- Ti6Mn3TlSn2 (Cmmm): r2SCAN density 7.575 g/cm³, mean distance to the nearest neighbour 2.663 Å, lattice constant a 4.252 Å, lattice constant b 12.76 Å, lattice constant c 7.223 Å, mean distance from the Sn site to its 12 nearest neighbours 3.042 Å
- AgSbSeS (P4/mmm): r2SCAN energy of formation -0.14 eV/atom
- Na2Ga2Te3 (C2/m): r2SCAN+rVV10 electron density of states mass 1.5 m_e, effective density of conduction states at 300 K 4.4e+19 per cm³, distance to the next conduction band 0.06 eV, hole mass 0.84 m_e, hole density of states mass 2.0 m_e, effective density of valence states at 300 K 6.9e+19 per cm³
- V2Ru3Si2 (R3m): r2SCAN colour CIELAB (L*) 81, colour CIELAB (a*) 1, colour CIELAB (b*) 0.00, colour CIELAB (C*) 1
- Nb3V2B6 (Cmmm): r2SCAN permittivity at 633 nm (ε1) 1.5, permittivity at 633 nm (ε2) 22
- Co3Ni2Cu8 (R-3m): r2SCAN energy of formation 0.03 eV/atom
- P4/mbm Nb3Si2(110) on I-42d AgGaS2(101): r2SCAN+rVV10 with HSE06 band edges (remark: this method failed a lab check: a barrier's change between two metals on one substrate) electron barrier 0.86 eV, hole barrier 1.41 eV
- Hf6ZnGa (P4/mmm): r2SCAN colour CIELAB (L*) 82, colour CIELAB (a*) -1, colour CIELAB (b*) 4, colour CIELAB (C*) 5
- CrPt9Zn2 (P4/mmm): r2SCAN mean Bader charge (Cr) 1.22 e, mean Bader charge (Pt) -0.31 e, mean Bader charge (Zn) 0.79 e
- Ho2CuB4O10 (P21/c), at 300 K: r2SCAN frequency below which heat is carried (50%) 64 cm-1, frequency below which heat is carried (90%) 289 cm-1
- Ga4NbO8 (C2/m): r2SCAN electron mass (along b) 3.2 m_e, electron mass (at 7° from the normal to the bc plane) 7.3 m_e, electron mass (at 7° from c) 24 m_e
- K2Cr3As3 (Amm2): r2SCAN volume 24.0 Å³/atom